1. CrVAs2O6 (space group P-31c): r²SCAN+rVV10 (remark: the magnetic order is undecided) total magnetic moment 0.00 μB per formula unit
2. orthorhombic Dy₂Fe₅B₄ (space group Fmmm): r2SCAN (remark: 4f moments left out; the magnetic order is undecided) total magnetic moment 5.02 μB per formula unit